Computed values

Within r2SCAN meta-GGA, Y4AuGaO (Cmcm) is found to have a distance to the convex hull of 62 meV/atom, an E_coh of 5.05 eV atom⁻¹, a DOS(EF) of 0.12 per eV per atom, a bare Sommerfeld coefficient of 1.96 mJ/(mol K²), a D_calc of 6.64 g/cm^3 and a DFT+SOC formation energy of -1.406 eV atom⁻¹. SrLaAgIn (No. 216) was studied in r2SCAN meta-GGA, where its distance to the convex hull equals 54 meV/atom, its E_coh equals 3.17 eV atom⁻¹, its DOS(EF) equals 0.82 per eV per atom, its bare Sommerfeld coefficient equals 7.76 mJ/(mol K²) and its D_calc equals 6.13 g/cm^3.